Calculated properties

According to r²SCAN+rVV10, the MoP(10-10) (P-6m2)/NaF(100) (Fm-3m) interface (remark: this method failed a lab check: work of separation) has a work of separation of 0.288 J/m².

At the r2SCAN level, SmCrS3 (Pnma) shows an rms vibrational amplitude of samarium along a single axis at T = 0 K of 0.035 Å, an rms vibrational amplitude of chromium along a single axis at T = 0 K of 0.041 Å and an rms vibrational amplitude of sulfur along a single axis at T = 0 K of 0.048 Å.

According to r2SCAN, LaMg2VN4 (Pmn21) has a formation energy per atom of -1.28 eV per atom.

According to LDA, substitutional Pb on the Al site (site 2 of 6) in AgCu3Al6 (P3m1) (1 out of 18) (remark: doubtful: it includes the strain energy of another functional's geometry) has a ΔE_sub of 1.21 eV.

At the MS-PBEl level, IrPtAg2Al4 (P4mm) (+3% [100] uniaxial strain, lateral dimensions fixed) shows a computed VBM–CBM gap of 0.00 eV.

According to r²SCAN+rVV10, C12H24CaCl2N6O7 (C2) has a highest phonon frequency ω_max of 3691 cm^-1, a highest LO phonon frequency at Γ of 3691 cm^-1, a ⟨ωph⟩ of 1137 cm^-1, an equivalent Debye temperature for the first phonon frequency moment of 2181 K, a widest gap in the phonon density of states of 970 cm^-1 and a vibrational zero-point energy of 211.5 meV/atom.

According to PET-MAD-S 1.6 (machine-learned potential), Ga2Al2PN3 (P3m1) has a bulk modulus K of 152 GPa.

According to r2SCAN, CoSn (Pnma) has an E above hull of 147 meV/atom, a cohesive energy (E_coh) of 3.85 eV per atom, a density ρ of 8.70 g/cm3 and an E_form (SOC) of 0.148 eV per atom. Measurements on CoSn (P6/mmm) find a formation enthalpy of -7 kcal/mol (298 K).

At the r²SCAN+rVV10 level, KSrTaS4 (P21/m) shows an average Bader volume per K atom of 21.7 Å³, an average Bader volume per Sr atom of 19.2 Å³, an average Bader volume per Ta atom of 14.2 Å³ and an average Bader volume per S atom of 35.2 Å³.

According to PET-OMAD-S (machine-learned potential), Y2Ir2In (Immm) has a lowest optical phonon frequency at Γ (imaginary shown as negative) of 87.10 cm^-1.

According to DD-r²SCANH with spin-orbit coupling, kesterite Cu2BeSnSe4 has a DD-r2SCANH minimum direct gap minus fundamental gap of 0.00 eV.

According to HSE12, TiSe3 (P21/m) has a computed VBM–CBM gap of 0.73 eV.

According to SCAN, YScAu2Cd2 (P4/mmm) (biaxial ε∥ = +3%, (110) plane) has a density of states within about 0.2 eV of the Fermi energy of 0.465 states/eV per atom.

At the MPB, on r²SCAN with the gap of HSE06 level, cubic BaZrO3 (gap: HSE06, wavelength: 450, height: 90) shows a minimum center-to-center spacing of two waveguides at a wavelength of 450 nm of 762 nm.

According to BLYP, BeZn3Te3S (Cm) (remark: doubtful: it includes the strain energy of another functional's geometry) has an alloy formation enthalpy from the I-42m parent compounds BeZn3Te4 and BeZn3S4 of 35.59 meV/atom.

At the OFR2 level, Ti5Ru (P4/mmm) shows a density of states within about 0.2 eV of the Fermi energy of 1.317 states/eV per atom.

At the r²SCAN+rVV10 level, Fr2NaYbCl6 (Fm-3m) shows a mean Bader effective charge QB of Fr of 0.89 e, a mean Bader effective charge QB of Na of 0.88 e, a mean Bader effective charge QB of Yb of 2.06 e and a mean Bader effective charge QB of Cl of -0.79 e.

At the r2SCAN level, NbW3Mo4 (Pmmm) shows a reflectance at a wavelength of 450 nm of 57 %, a reflectance at a wavelength of 550 nm of 54 %, a reflectance at a wavelength of 633 nm of 58 % and a reflectance at a wavelength of 650 nm of 59 %.

According to r²SCAN with hybrid band edges, the a-P0.5Si0.5O1.64N0.41–GaN interface (remark: a learned potential made the glass) has a VBO (barrier for holes from GaN into P0.5Si0.5O1.64N0.41) of 0.620 eV.

According to r2SCAN, HfTa2Pd9 (I4/mmm) has a plasma frequency of 4.21 eV, a Fermi velocity vF (rms) of 5.80 ×10⁵ m/s, a ρλ of 17.1 ×10⁻¹⁶ Ω m², a minimum plasma frequency of 3.08 eV, a maximum plasma frequency of 4.67 eV and a figure of merit ρλ along the optimal transport axis of 13.6 ×10⁻¹⁶ Ω m².

According to r²SCAN+rVV10, Pu2H2Br3Cl (P3m1) has an E above hull of 0.0 meV/atom, a cohesive energy (E_coh) of 3.86 eV per atom, a density ρ of 6.98 g/cm3 and an E_form (SOC) of -1.615 eV per atom.

At the r2SCAN level, Ti11Ir4Zn9 (Cmmm) shows a computed Eg (with SOC) of 0.00 eV.

At the r2SCAN level, Sr4ZnTi3O12 (Im-3m) shows a colour parameter L* of 31, a CIELAB red-green coordinate a* of -5, a b* of -16 and a chroma (C*ab) of 17.

According to r²SCAN with HSE06 band edges, substitutional F on the O site in Bi12SnO20 (I23) (Wyckoff position 8c at (0.39, 0.39, 0.39)) has a charge-state transition level (1+/1−) referenced to the VBM of 2.52 eV and a charge-state transition level (1+/1−) under the CBM of 1.00 eV.